DFT results

formula, space group, case, functional, remark, result
Ac₂BaMn₂O₇, #139, -, r2SCAN+U, -, mean interband ε2 from 800 to 2500 nm 4.7
C₂₄H₂₀N₆O₂, #2, -, r2SCAN+rVV10, -, elastic constant (C11) 23.3 GPa; elastic constant (C12) 8.8 GPa; elastic constant (C13) 9.5 GPa; elastic constant (C22) 34.4 GPa; elastic constant (C23) 18.4 GPa; elastic constant (C33) 32.5 GPa
CuGeTa₄, #97, -, DFT-r2SCAN, -, superconducting temperature at other mu star (0.10) 1.2 K; superconducting temperature at other mu star (0.16) 0.25 K
layered LiNbO₂, -, -, GW (G0W0@HSE06), -, computed smallest direct gap 2.711 eV
γ2-Al₈Cr₅, -, -, DFT-r2SCAN, -, net moment 0.1 μB/atom
O₉Sr₂Ta₅, #123, -, "r2SCAN, intrinsic part, bands filled at 300 K", -, spin Hall conductivity in r2SCAN with the spin along its own flow 29 ħ/e S/cm; spin Hall conductivity in r2SCAN -26 ħ/e S/cm
O₉SnV₃, #9, -, r2SCAN+U, -, shear modulus 25.7 GPa; Young's modulus 63.4 GPa; Poisson ratio 0.24; density 3.28 g/cm³; hydrostatic bulk modulus 38.2 GPa; universal anisotropy index 0.87
S₂SnZn, #160, (0001) in-plane biaxial strain of -0.75%, rev-vdW-DF2, -, computed smallest direct gap 1.140 eV
amorphous DyTaO₄–4H-SiC interface, -, -, r2SCAN with hybrid band edges, a learned potential made the glass; 4f levels left out, hole barrier 2.34 eV
LaAlO3, -, "W migration by the interstitial mechanism, rhombohedral, charge +2, unpaired electrons: 2", RPA+ on r2SCAN's orbitals, "If the spin changes on the way, to 0 unpaired electrons, the barrier in r2SCAN could be as low as 1.05 eV, or lower if opposite spins part; If the spin changes on the way, to 0 unpaired electrons, the barrier in HSE06 could be as low as 1.02 eV, or lower if opposite spins part; this method missed its lab check", migration barrier (along [1 2 -1]) 1.72 eV
As₃LiPd₄Sr₂, #115, -, DFT-r2SCAN, -, resistivity times mean free path along worst axis 36.4 ×10⁻¹⁶ Ω m²
GaAlSb2, R3m, -, r2SCAN+rVV10 and r2SCAN, signs depend on the cell's orientation, piezoelectric stress coefficient (e15) 0.10 C/m²; piezoelectric stress coefficient (e22) 0.12 C/m²; piezoelectric stress coefficient (e31) 0.07 C/m²; piezoelectric stress coefficient (e33) -0.15 C/m²